crystal & space group & theory & result \\
\hline
CaAl2Ge2 & P-3m1 & r2SCAN & unit cell volume 107.7 Å³; number of formula units Z 1 \\
BaMgPoTe & I2$_1$2$_1$2$_1$, No. 24 & HSEsol & unit cell volume 597.3 Å³; number of formula units Z 4 \\
IrCu3H & Imma & r2SCAN & unit cell volume 207.6 Å³; number of formula units Z 4 \\
BiGe$_2$Sb$_3$Te$_8$ & Pm, No. 6 & rev-vdW-DF2 & unit cell volume 442.3 Å³; number of formula units Z 1 \\
AuPSr$_2$ & R$\bar{3}$m, No. 166 & r2SCAN+rVV10 & unit cell volume (hexagonal axes) 369.4 Å³; number of formula units Z 3; volume per atom 30.78 Å³ \\
GeMn$_2$Pd$_5$ & P4/mmm, No. 123 & PBE & unit cell volume 120.1 Å³; number of formula units Z 1 \\
AlFe$_3$GeSi & P4mm, No. 99 & PET-OMat-S (machine-learned potential) & unit cell volume 68.12 Å³; number of formula units Z 1 \\
Tl3Sc2SbSe6 & C2/m & r2SCAN+rVV10 & unit cell volume (24 atoms) 637.4 Å³ \\
Al$_2$BP$_3$ & I$\bar{4}$m2, No. 119 & PBEsol & unit cell volume (12 atoms) 206.8 Å³; volume per atom 17.23 Å³ \\
Cu3S2Se & P-6m2 & PBEsol & unit cell volume (Z = 2) 207.7 Å³ \\
ScRhIrIn & F-43m & r2SCAN & unit cell volume 262.9 Å³; number of atoms in the cell 16 \\
AlLa$_2$O$_6$Sc & Fm$\bar{3}$m, No. 225 & PBE & unit cell volume (40 atoms) 487.4 Å³ \\
AlAsGaSb & P3m1, No. 156 & SevenNet-0 (machine-learned potential) & unit cell volume 108.2 Å³; number of formula units Z 1 \\
CaIrIn & Pnma & r2SCAN+rVV10 & unit cell volume 258.3 Å³; number of atoms in the cell 12 \\
Ca$_{16}$Ge$_{16}$N$_{31}$P & C2, No. 5 & r2SCANh & unit cell volume 1713 Å³; number of formula units Z 2; volume per atom 13.38 Å³ \\
MoV & Fd$\bar{3}$m, No. 227 & OFR2 & unit cell volume (Z = 8) 227.6 Å³ \\
chalcopyrite zinc silicon diphosphide & - & PBEsol & unit cell volume (16 atoms) 299.7 Å³; volume per atom 18.73 Å³ \\
Br$_2$CaCsI & Pmma, No. 51 & PBE & unit cell volume (10 atoms) 416.5 Å³; volume per atom 41.65 Å³ \\
BeCO$_3$ (beryllium carbonate) & I4$_1$/acd, No. 142 & r2SCAN & unit cell volume (Z = 16) 824.0 Å³; volume per atom 10.30 Å³ \\
CsK$_2$LaO$_8$V$_2$ & P2$_1$/m, No. 11 & r2SCAN & unit cell volume (Z = 2) 474.9 Å³ \\
La2Y2TeSe3At4 & Cm & HSE06+D3(BJ) & unit cell volume 859.0 Å³; number of formula units Z 2 \\
PtSn$_4$ & Ccce, No. 68 & PET-MAD-S 1.6 (machine-learned potential) & unit cell volume 480.5 Å³; number of atoms in the cell 20 \\
Cu2SiTe3 & Imm2 & LDA & unit cell volume 302.7 Å³; number of atoms in the cell 12 \\
FeGeMg & P4/nmm, No. 129 & r2SCAN & unit cell volume 96.12 Å³; number of atoms in the cell 6 \\